Simulation summary

[r2SCAN meta-GGA] Sc2MgRh4Al (P4/mmm, No. 123): volume-normalized absorption cross section of a small nanosphere in water (400–700 nm) = 21 μm²/μm³, volume-normalized absorption cross section of a small nanosphere in water (700–1350 nm) = 4.9 μm²/μm³
[r2SCAN meta-GGA] PdPt2Ga2 (C2/m, No. 12): volume-normalized absorption cross section of a small nanosphere in water (400–700 nm) = 20 μm²/μm³, volume-normalized absorption cross section of a small nanosphere in water (700–1350 nm) = 4.9 μm²/μm³
[r2SCAN meta-GGA] V2AlC (vanadium aluminum carbide) (R-3m, No. 166): volume-normalized absorption cross section of a small nanosphere in water (400–700 nm) = 12 μm²/μm³, volume-normalized absorption cross section of a small nanosphere in water (700–1350 nm) = 5.4 μm²/μm³
[r2SCAN meta-GGA] rock-salt cerium monosulfide: volume-normalized absorption cross section of a small nanosphere in water (400–700 nm) = 47 μm²/μm³, volume-normalized absorption cross section of a small nanosphere in water (700–1350 nm) = 12 μm²/μm³
[r2SCAN meta-GGA] HfZr2TaN (P4/mmm, No. 123): volume-normalized absorption cross section of a small nanosphere in water (400–700 nm) = 15 μm²/μm³, volume-normalized absorption cross section of a small nanosphere in water (700–1350 nm) = 4.5 μm²/μm³
[r²SCAN+rVV10] BaGa2Bi2 (I4/mmm, No. 139): volume-normalized absorption cross section of a small nanosphere in water (400–700 nm) = 11 μm²/μm³, volume-normalized absorption cross section of a small nanosphere in water (700–1350 nm) = 4.5 μm²/μm³
[r2SCAN meta-GGA] Sc5Ga3 (P63/mcm): volume-normalized absorption cross section of a small nanosphere in water (400–700 nm) = 23 μm²/μm³, volume-normalized absorption cross section of a small nanosphere in water (700–1350 nm) = 5.9 μm²/μm³
[r2SCAN meta-GGA] Ca2Pd2Si (C2/c, No. 15): volume-normalized absorption cross section of a small nanosphere in water (400–700 nm) = 27 μm²/μm³, volume-normalized absorption cross section of a small nanosphere in water (700–1350 nm) = 4.7 μm²/μm³
[r2SCAN meta-GGA] YPtAl11 (C2/m, No. 12): volume-normalized absorption cross section of a small nanosphere in water (400–700 nm) = 7.8 μm²/μm³, volume-normalized absorption cross section of a small nanosphere in water (700–1350 nm) = 1.8 μm²/μm³
[r2SCAN meta-GGA] Sr2Pt4Sn3As (P-4m2, No. 115): volume-normalized absorption cross section of a small nanosphere in water (400–700 nm) = 30 μm²/μm³, volume-normalized absorption cross section of a small nanosphere in water (700–1350 nm) = 4.8 μm²/μm³
[r2SCAN meta-GGA] ScHfAu2Ga2 (P-6m2, No. 187): volume-normalized absorption cross section of a small nanosphere in water (400–700 nm) = 14 μm²/μm³, volume-normalized absorption cross section of a small nanosphere in water (700–1350 nm) = 5.0 μm²/μm³
[r2SCAN meta-GGA] TaCu2Zn (P4/mmm, No. 123): volume-normalized absorption cross section of a small nanosphere in water (400–700 nm) = 21 μm²/μm³, volume-normalized absorption cross section of a small nanosphere in water (700–1350 nm) = 4.2 μm²/μm³
[r²SCAN+rVV10] La6IrP2Se3 (C2/m, No. 12): volume-normalized absorption cross section of a small nanosphere in water (400–700 nm) = 8.3 μm²/μm³, volume-normalized absorption cross section of a small nanosphere in water (700–1350 nm) = 14 μm²/μm³
[r2SCAN meta-GGA] La3Ir2Cu2Si4 (Immm, No. 71): volume-normalized absorption cross section of a small nanosphere in water (400–700 nm) = 16 μm²/μm³, volume-normalized absorption cross section of a small nanosphere in water (700–1350 nm) = 6.1 μm²/μm³
[r2SCAN meta-GGA] CaAg2Al5 (Immm, No. 71): volume-normalized absorption cross section of a small nanosphere in water (400–700 nm) = 9.2 μm²/μm³, volume-normalized absorption cross section of a small nanosphere in water (700–1350 nm) = 4.4 μm²/μm³
[r2SCAN meta-GGA] Rh2Pt2Zn (C2/m, No. 12): volume-normalized absorption cross section of a small nanosphere in water (400–700 nm) = 9.5 μm²/μm³, volume-normalized absorption cross section of a small nanosphere in water (700–1350 nm) = 2.1 μm²/μm³